| crystal | space group | functional | result |
|---|---|---|---|
| hexagonal NbC | P6₃/mmc | PET-OMAD-S (machine-learned potential) | conventional cell volume 43.79 Å³; number of atoms in the cell 4 |
| trigonal CaYCu₂Sn₂ | P3̄m1 | rev-vdW-DF2 | conventional cell volume 137.0 Å³; number of formula units Z 1 |